Calculated properties

DFT-r2SCAN gives Pd12NbSc3 (space group P4/mmm, #123) a permittivity at 633 nm (ε1) of 10 and a permittivity at 633 nm (ε2) of 31.